First-principles data

1. ordered Ta0.75Nb0.25FeCoGa (No. 215), (111)-plane biaxial strain: -1.5%: PBEsol+DMFT electronic heat capacity coefficient 22.772 mJ/(mol K²)
2. Li2MgCl4 (Fd-3m): r2SCAN+rVV10, quasi-harmonic to first order, at constant pressure, with the electrons' part, if any r2SCAN isobaric heat capacity at 300 K 166.6 J/(mol K)
3. TlCuOsBr6 (No. 149): r2SCAN+rVV10 energy above the convex hull 98 meV per atom, cohesive energy Ec 3.04 eV atom⁻¹, density of states at the Fermi level 0.35 per eV per atom, unrenormalized Sommerfeld coefficient γ0 7.47 mJ/(mol K²), density 5.82 g/cc, ΔHf (incl. SOC) -0.360 eV atom⁻¹
4. CaLaPtGa (No. 38): r2SCAN energy above the convex hull 70 meV per atom, cohesive energy Ec 4.50 eV atom⁻¹, density of states at the Fermi level 0.73 per eV per atom, unrenormalized Sommerfeld coefficient γ0 6.84 mJ/(mol K²), density 7.20 g/cc, ΔHf (incl. SOC) -0.853 eV atom⁻¹
5. MgRu5Ga6 (No. 71): r2SCAN energy above the convex hull 0.0 meV per atom, cohesive energy Ec 4.54 eV atom⁻¹, density of states at the Fermi level 0.21 per eV per atom, unrenormalized Sommerfeld coefficient γ0 5.9 mJ/(mol K²), density 9.45 g/cc
6. MgCu4Al8 (No. 139): r2SCAN energy above the convex hull 51 meV per atom, cohesive energy Ec 3.69 eV atom⁻¹, density of states at the Fermi level 0.23 per eV per atom, unrenormalized Sommerfeld coefficient γ0 7.0 mJ/(mol K²), density 4.28 g/cc
7. Y4NBr3Cl2 (No. 12): r2SCAN+rVV10 energy above the convex hull 43 meV per atom, cohesive energy Ec 4.93 eV atom⁻¹, density of states at the Fermi level 0.07 per eV per atom, unrenormalized Sommerfeld coefficient γ0 1.6 mJ/(mol K²), density 4.70 g/cc
8. non-crystalline Ge34Se30Te26As10: r2SCAN+rVV10 (remark: a learned potential made the glass) phonon entropy Sph (T = 300 K) 5.10 k_B per atom, zero point energy EZP 24.9 meV per atom